Computed values

Compound	Space group	Theory	Result
CuPdP2O7	C2/c	DFT-r2SCAN	dE_g/dP 31.1 meV/GPa; computed V(dE_g/dV) -1.82 eV; computed a_V (lowest direct gap) -2.24 eV; relative change in magnetic moment per unit volumetric strain, (dM/M)/(dV/V) 0.04; bulk modulus 58.4 GPa
ScAg4	I4/m, #87	DFT-r2SCAN	density of states at the Fermi level 0.36 per eV per atom